Simulation summary

Bi3Ca8Sb3 in C2, 121Sb Mössbauer parameters by r²SCAN+rVV10 => mean isomer shift δ with respect to InSb 1.11 mm/s